DFT results

UIr2Si2 in I4/mmm | r2SCAN, with independent particles | film extinction coefficient at 193 nm: 1.98 | film refractive index at 193 nm: 2.38
Ni2FeS3 (nickel iron sulfide) in P6_3/mcm | r2SCAN with the gap of HSE06, with independent particles | film extinction coefficient at 193 nm: 1.06 | film refractive index at 193 nm: 2.18
ScFe3Si2 (scandium iron silicide) in P6/mmm | r2SCAN, with independent particles | film extinction coefficient at 193 nm: 2.10 | film refractive index at 193 nm: 1.93
Mg4Te3Br2 in I-4m2 | r2SCAN+rVV10 with the gap of HSE06, with independent particles | film extinction coefficient at 193 nm: 1.71 | film refractive index at 193 nm: 1.97
Cu2SnS4 (copper tin sulfide) in R-3m | r2SCAN, with independent particles | film extinction coefficient at 193 nm: 1.79 | film refractive index at 193 nm: 2.14